DFT results

r²SCAN+D3 gives alpha-Na3AlF6 a volume of the conventional unit cell (Z = 2) of 226.6 Å³ and a volume per atom of 11.33 Å³.